K2WBr3I3 (R3m) was studied in PET-OMat-S (machine-learned potential), where its cell volume (hexagonal axes, Z = 3) equals 1051 Å³. Within PBEsol, HgZn4S4Te (R3m) is found to have a cell volume (hexagonal axes) of 661.0 Å³, a number of formula units Z of 3 and a volume per atom of 22.03 Å³. ordered Mg0.25Zn0.75O (P21/m) was studied in r²SCAN+D3(BJ), where its cell volume (16 atoms) equals 152.0 Å³. Within r2SCAN, TiNbCN (P21/m) is found to have a cell volume of 83.45 Å³ and a number of atoms in the cell of 8. Within PBEsol, NpP (Pm-3m) is found to have a cell volume of 36.70 Å³, a number of atoms in the cell of 2 and a volume per atom of 18.35 Å³. TiHfN2 (R-3m) was studied in PET-MAD-S 1.6 (machine-learned potential), where its cell volume (hexagonal axes) equals 127.4 Å³ and its number of atoms in the cell equals 12. KHf20HTe8 (Pm) was studied in r²SCAN+rVV10, where its cell volume (Z = 1) equals 778.2 Å³. Within r2SCAN, Zr2Fe2Sn (P4/mbm) is found to have a cell volume (10 atoms) of 180.2 Å³. Within r2SCAN, Ag2HgGeF8 (P2/m) is found to have a cell volume of 184.0 Å³ and a number of atoms in the cell of 12. Within AM05, NaSn3 (Pm-3m) is found to have a cell volume of 104.2 Å³ and a number of atoms in the cell of 4. inverse perovskite Eu3SnO was studied in r2SCAN, where its cell volume equals 125.3 Å³ and its number of formula units Z equals 1. BaIrSiO6 (P312) was studied in r2SCAN, where its cell volume equals 125.2 Å³ and its number of atoms in the cell equals 9.